{"compound": "Hg3S2F2", "space_group": "I213", "method": "r²SCAN+rVV10", "unit cell volume (Z = 4) [Å³]": 529.5}
{"compound": "Pb6SiO8", "space_group": "F-43m, No. 216", "method": "MACE-MPA-0 (machine-learned potential)", "unit cell volume [Å³]": 1263, "number of atoms in the cell": 60, "volume per atom [Å³]": 21.05}
{"compound": "magnesium lanthanum hafnium oxide (MgLa2HfO6)", "space_group": "R3, No. 146", "method": "MACE-MPA-0 (machine-learned potential)", "cell volume (hexagonal axes, 30 atoms) [Å³]": 402.3}
{"compound": "C6H6O8N4", "space_group": "P-1, No. 2", "method": "r²SCAN+rVV10", "cell volume V [Å³]": 412.8, "number of formula units Z": 2}